DFT results

Compound; Symmetry; System; Theory; Remark; Result; lab value
Ba2CaSeO6; Fm-3m, no. 225; -; G0W0+BSE; -; "binding energy of the lowest zero-momentum exciton 0.998 eV; n(589 nm) with excitonic effects 1.970"; -
LuCoH6; R-3m, no. 166; +2.25% biaxial strain in the (0001) plane; HSE06+BSE; doubtful; binding energy of the lowest zero-momentum exciton 0.497 eV; -
CaMgPO4F; C2/c, no. 15; -; HSE06+BSE; -; "binding energy of the lowest zero-momentum exciton 1.034 eV; n(589 nm) with excitonic effects 1.700"; refractive index = 1.594 (isokite, at 589 nm, monoclinic)
C5H3Cl2N; Fmm2; -; G0W0+BSE; -; "binding energy of the lowest zero-momentum exciton 1.962 eV; first bright exciton energy EX 4.903 eV; n(589 nm) with excitonic effects 1.758"; -
AlNbO4; I41md; +2.25% shear strain between [001] and [100]; HSE06+BSE; -; "binding energy of the lowest zero-momentum exciton 0.619 eV; n(589 nm) with excitonic effects 2.275"; -
CHN5O3; Cc, no. 9; -; HSE06+BSE; -; "binding energy of the lowest zero-momentum exciton 4.170 eV; first bright exciton energy EX 3.399 eV"; -
Cs2GaH4F; P4/mmm, no. 123; on the lattice of Cs2AlH4F; HSE06+BSE; -; binding energy of the lowest zero-momentum exciton 0.864 eV; -
C5H6N2O5; P-1, no. 2; at 6 GPa; G0W0+BSE; -; "binding energy of the lowest zero-momentum exciton 1.335 eV; n(589 nm) with excitonic effects 1.862"; -
vanadium pentafluoride (VF5); P4/n, no. 85; at 1.5 GPa; G0W0+BSE; -; "binding energy of the lowest zero-momentum exciton 3.980 eV; first bright exciton energy EX 4.018 eV; n(589 nm) with excitonic effects 1.598"; -
RbHgScF6; P312, no. 149; -; HSE06+BSE; -; "binding energy of the lowest zero-momentum exciton 2.224 eV; first bright exciton energy EX 3.193 eV; n(589 nm) with excitonic effects 1.580"; -
magnesium zirconate (MgZrO3); R3c, no. 161; -; HSE06+BSE; -; "binding energy of the lowest zero-momentum exciton 0.854 eV; first bright exciton energy EX 5.670 eV; n(589 nm) with excitonic effects 2.104"; -
tetrafluorosilane (SiF4); C2/c, no. 15; -1% biaxial strain in the (001) plane; HSE06+BSE; -; "binding energy of the lowest zero-momentum exciton 3.268 eV; first bright exciton energy EX 8.120 eV; n(589 nm) with excitonic effects 1.362"; -
CaTiSiGeO7; P1, no. 1; on the lattice of CaZrSiGeO7; HSE06+BSE; -; "binding energy of the lowest zero-momentum exciton 1.227 eV; first bright exciton energy EX 3.353 eV; n(589 nm) with excitonic effects 2.057"; -
C10H18Br2N4S2Sn; P-1, no. 2; at 3 GPa; HSE06+BSE; -; "binding energy of the lowest zero-momentum exciton 0.936 eV; first bright exciton energy EX 3.691 eV; n(589 nm) with excitonic effects 2.163"; -
KNaZrCl6; I-4, no. 82; -; G0W0+BSE; -; "binding energy of the lowest zero-momentum exciton 1.807 eV; first bright exciton energy EX 4.819 eV; n(589 nm) with excitonic effects 1.807"; -
yttrium oxybromide (YOBr); R-3m, no. 166; -; HSE06+BSE; -; "binding energy of the lowest zero-momentum exciton 0.727 eV; n(589 nm) with excitonic effects 2.030"; -
strontium nitride chloride (Sr2NCl); R-3m, no. 166; -; HSE06+BSE; -; "binding energy of the lowest zero-momentum exciton 0.535 eV; first bright exciton energy EX 2.421 eV"; -
carbon dioxide-V; -; -; HSE06+BSE; -; "binding energy of the lowest zero-momentum exciton 1.466 eV; first bright exciton energy EX 9.230 eV; n(589 nm) with excitonic effects 1.764"; CO2 (cubic): refractive index = 1.4 (at 589 nm, solid CO2)
Na3SeO4F; I4/mcm, no. 140; -; HSE06+BSE; -; "binding energy of the lowest zero-momentum exciton 2.171 eV; n(589 nm) with excitonic effects 1.620"; -
K2RuZnC6N6; Fm-3m, no. 225; -; HSE06+BSE; -; "binding energy of the lowest zero-momentum exciton 1.301 eV; first bright exciton energy EX 4.419 eV; n(589 nm) with excitonic effects 1.815"; -
MgYScHfO6; R3, no. 146; -; HSE06+BSE; -; "binding energy of the lowest zero-momentum exciton 1.040 eV; first bright exciton energy EX 5.344 eV; n(589 nm) with excitonic effects 2.087"; -
Rb4HCl2Br; P2/m, no. 10; +1% uniaxial strain along [100]; G0W0+BSE; doubtful: the k-points may have missed a band edge, or a crossing of bands; binding energy of the lowest zero-momentum exciton 1.440 eV; -
C2H6Zn; P21/c, no. 14; at 8 GPa; HSE06+BSE; -; "binding energy of the lowest zero-momentum exciton 0.724 eV; n(589 nm) with excitonic effects 2.128"; -
CaCdNb4O12; C2/m, no. 12; -1.5% uniaxial strain along [010]; HSE06+BSE; -; "binding energy of the lowest zero-momentum exciton 0.525 eV; first bright exciton energy EX 4.398 eV; n(589 nm) with excitonic effects 2.308"; -
LaPtSbO6; P312; -2.4% biaxial strain in the (10-10) plane; HSE06+BSE; doubtful; binding energy of the lowest zero-momentum exciton 1.760 eV; -
Al3GaO4; C2; -; HSE06+BSE; -; "binding energy of the lowest zero-momentum exciton 0.672 eV; first bright exciton energy EX 3.010 eV; photon energy at which the absorption coefficient reaches 10 μm⁻¹ 2.845 eV; power reflection coefficient at 589 nm 15.73 %; real part of the complex refractive index at 589 nm 2.314"; -
sodium trichloride (NaCl3); R-3m, no. 166; -; G0W0+BSE; -; "binding energy of the lowest zero-momentum exciton 2.895 eV; first bright exciton energy EX 4.567 eV"; -
anticotunnite lithia; -; -; HSE06+BSE; -; "binding energy of the lowest zero-momentum exciton 0.950 eV; first bright exciton energy EX 6.558 eV; n(589 nm) with excitonic effects 1.809"; Li2O (cubic, Fm-3m): refractive index = 1.644 (at 589 nm, 298 K)
LaBr2I; Cmcm, no. 63; -; G0W0+BSE; doubtful; "binding energy of the lowest zero-momentum exciton 0.615 eV; n(589 nm) with excitonic effects 2.172"; -
cadmium metaniobate (CdNb2O6); C2/m, no. 12; -; HSE06+BSE; -; "binding energy of the lowest zero-momentum exciton 0.502 eV; power reflection coefficient at 589 nm 14.77 %; real part of the complex refractive index at 589 nm 2.248"; -
K2RbAsF6; Fm-3m, no. 225; -; G0W0+BSE; -; "binding energy of the lowest zero-momentum exciton 1.803 eV; first bright exciton energy EX 4.532 eV; photon energy at which the absorption coefficient reaches 10 μm⁻¹ 4.334 eV; power reflection coefficient at 589 nm 4.782 %; real part of the complex refractive index at 589 nm 1.560"; -
BeO; F-43m; at 8 GPa; HSE06+BSE; -; "binding energy of the lowest zero-momentum exciton 0.646 eV; first bright exciton energy EX 9.212 eV; n(589 nm) with excitonic effects 1.816"; "BeO (hexagonal, P63mc) at ambient pressure: refractive index = 1.72 (at 589 nm); BeO (wurtzite, P63mc) at ambient pressure: exciton binding energy = 175 meV"